First-principles data

Crystal  Symmetry  Functional  Remark  Result
Sn<sub>2</sub>C<sub>3</sub>Si<sub>3</sub>  Cm  PBEsol  -  conventional cell volume (16 atoms) 242.3 Å³; volume per atom 15.14 Å³
Ir<sub>4</sub>TaSb  I4/mmm  r2SCAN  -  conventional cell volume (Z = 4) 430.6 Å³
Ir<sub>7</sub>Nb<sub>5</sub>  Pmm2  r2SCAN  -  conventional cell volume (Z = 1) 187.2 Å³
Na3Ni3MnO8  C2/m  r2SCAN+U  -  conventional cell volume (Z = 2) 312.9 Å³
Ga<sub>2</sub>Ir<sub>6</sub>B  I4/m  PBE  -  conventional cell volume 251.1 Å³; number of formula units Z 2
InHg<sub>2</sub>CuSe<sub>4</sub>  I-42m  BLYP+D3(BJ)  -  conventional cell volume (Z = 2) 438.9 Å³; volume per atom 27.43 Å³
Th3HfSb5  P63/mcm  r2SCAN+rVV10  -  conventional cell volume (18 atoms) 486.4 Å³; volume per atom 27.02 Å³
SnRuBa<sub>2</sub>O<sub>6</sub>  P4/mmm  PBE  not the ground state  conventional cell volume (Z = 1) 140.2 Å³
chalcopyrite ZnGeP<sub>2</sub>  -  HSE06  -  conventional cell volume (Z = 4) 321.4 Å³
stannite SnCdAg<sub>2</sub>Se<sub>4</sub>  -  PET-OMat-S (machine-learned potential)  -  conventional cell volume 462.9 Å³; number of formula units Z 2
In<sub>2</sub>O<sub>3</sub>  R-3  PBEsol  -  conventional cell volume (hexagonal axes, 30 atoms) 404.6 Å³
Rh<sub>2</sub>RuY<sub>3</sub>  Cmmm  r2SCAN  -  conventional cell volume (24 atoms) 474.2 Å³
CaCo2O4  Pmmn  r2SCAN  -  conventional cell volume (28 atoms) 298.3 Å³
Co<sub>2</sub>FeLa  C2/m  SevenNet-0 (machine-learned potential)  -  conventional cell volume (8 atoms) 141.5 Å³
Ag<sub>2</sub>GeS<sub>3</sub>  Cmc2<sub>1</sub>  BLYP  -  conventional cell volume (24 atoms) 594.5 Å³
RbLuTiO4  P4/nmm  HSE06  -  conventional cell volume (14 atoms) 198.2 Å³
scheelite-type BaMoO4  I41/a  HSEsol  -  conventional cell volume 389.3 Å³; number of atoms in the cell 24
Mn<sub>3</sub>Si  Pm-3n  r2SCAN  doubtful  conventional cell volume (8 atoms) 90.72 Å³
RhAu2Zn8  C2/m  r2SCAN  -  conventional cell volume (22 atoms) 337.9 Å³
In<sub>3</sub>La  Pm-3m  PW91  -  conventional cell volume (4 atoms) 110.8 Å³
Pd<sub>10</sub>LaNa  P6/mmm  PBEsol  -  conventional cell volume 211.0 Å³; number of formula units Z 1; volume per atom 17.58 Å³
Si<sub>2</sub>CGe  R3m  MACE-MPA-0 (machine-learned potential)  -  conventional cell volume (hexagonal axes) 187.8 Å³; number of atoms in the cell 12
Ga<sub>2</sub>Au<sub>2</sub>Ca  P4/nmm  r2SCAN  -  conventional cell volume 202.6 Å³; number of atoms in the cell 10
Be<sub>2</sub>CdMg<sub>2</sub>Te<sub>5</sub>  C2  r2SCAN+rVV10  -  conventional cell volume (Z = 2) 573.6 Å³; volume per atom 28.68 Å³